First-principles data

Task: estimate the DFT-PBE result for hexagonal zirconium titanium indium nitride ZrTiInN (P$\bar{6}$m2).
Answer: unit cell volume (Z = 2) 128.8 Å³ and volume per atom 16.10 Å³

Q: What does DFT-r2SCAN give for rock-salt SnSe (Fm-3m)?
A: The unit cell volume is 217.8 Å³ and the number of atoms in the cell is 8.

Q: What does DFT-r2SCAN give for hexagonal W$_2$SiP (P$\bar{6}$m2)?
A: The unit cell volume is 58.72 Å³, the number of formula units Z is 1 and the volume per atom is 14.68 Å³.

Task: estimate the DFT-HSE06 result for MgZnTe2 (P3m1).
Answer: unit cell volume 125.6 Å³ and number of formula units Z 1

Task: estimate the rev-vdW-DF2 result for 1T-HfSe2 (P-3m1).
Answer: unit cell volume 74.48 Å³, number of formula units Z 1 and volume per atom 24.83 Å³

Q: What does DFT-PBEsol give for InGaAsBi (R3m)?
A: The unit cell volume (hexagonal axes, 12 atoms) is 358.2 Å³.

Task: estimate the MACE-MPA-0 (machine-learned potential) result for Hf3C2N (P-3m1).
Answer: unit cell volume 73.30 Å³ and number of formula units Z 1

Q: What does r2SCAN+D3(BJ)-ATM give for orthorhombic strontium lanthanum oxide Sr$_2$La$_2$O$_5$ (Cmce)?
A: The unit cell volume (36 atoms) is 569.3 Å³.